DFT results

When unstrained CrPt3 (Pm-3m) is measured, the ordered moment is 2.22 μB (for Cr, 300 K, ordered alloy). With DFT-LDA, we obtain for L12 CrPt3 (Pm-3m) (-0.75% biaxial strain in the (001) plane) a density of states within about 0.2 eV of the Fermi level of 1.139 states/eV per atom, a spin polarisation near the Fermi level of 59.30 %, a largest spin moment on one atom of 2.640 μB, an energy relative to the unstrained cell of 1.899 meV/atom and a mean in-plane stress, positive in tension of -2.978 GPa.
With r2SCAN meta-GGA, we obtain for BaMgZn₂Al₂ intermetallic (P-3m1, #164) a density of states within about 0.2 eV of the Fermi level of 0.424 states/eV per atom, a Drude plasma energy (mean over directions) of 4.389 eV, a Drude plasma energy (in the basal plane) of 4.673 eV, a Drude plasma energy (along c) of 3.760 eV, a resistivity times mean free path, ρλ (mean over directions) of 16.65 10⁻¹⁶ Ω m² and a resistivity times mean free path, ρλ (in the basal plane) of 15.21 10⁻¹⁶ Ω m².
With r2SCAN meta-GGA, we obtain for U₃Si (triuranium silicide) (I4/mmm, #139) (starting from orthorhombic Fmmm) a density of states within about 0.2 eV of the Fermi level of 1.825 states/eV per atom.
With DFT-LDA, we obtain for CaNiZn₄ intermetallic (P-6m2, #187) a density of states within about 0.2 eV of the Fermi level of 0.490 states/eV per atom.
Calculations on Ti₃TaAl₂C₂ (titanium tantalum aluminum carbide) (P3m1, #156) (biaxially strained by +0.75% in the (10-10) plane) with DFT (PBEsol) yield a density of states within about 0.2 eV of the Fermi level of 0.369 states/eV per atom, an energy relative to the unstrained cell of 1.649 meV/atom and a mean in-plane stress, positive in tension of 2.634 GPa.
Calculations on PdAuIn₂ intermetallic (P4/mmm, #123) (10 GPa) with vdW-DF3-opt2 yield a density of states within about 0.2 eV of the Fermi level of 0.247 states/eV per atom and a mean Fermi velocity of 11.10 10⁵ m/s.
With r2SCAN meta-GGA, we obtain for Ni₅Co₂Sn intermetallic (I4/mmm, #139) a density of states within about 0.2 eV of the Fermi level of 0.787 states/eV per atom, a spin polarisation near the Fermi level of -56.30 % and a largest spin moment on one atom of 2.021 μB.
Calculations on ZrVMoGa₄ intermetallic (I-4m2, #119) with r2SCAN meta-GGA yield a density of states within about 0.2 eV of the Fermi level of 0.520 states/eV per atom.
Calculations on Ru₇Rh intermetallic (Fm-3m, #225) with MS2 yield a density of states within about 0.2 eV of the Fermi level of 0.953 states/eV per atom.
Calculations on Ti4VIn3 (I4/mmm) (+3% uniaxial strain along [100]) with DFT-LDA yield a density of states within about 0.2 eV of the Fermi level of 0.669 states/eV per atom.
Calculations on TiAl₂ intermetallic (Cmmm, #65) with DFT-LDA yield a density of states within about 0.2 eV of the Fermi level of 0.438 states/eV per atom.
With DFT (PBEsol), we obtain for Ru3Ga (Fm-3m) (on the lattice of Co3Ga) a density of states within about 0.2 eV of the Fermi level of 0.986 states/eV per atom and a mean Fermi velocity of 2.392 10⁵ m/s.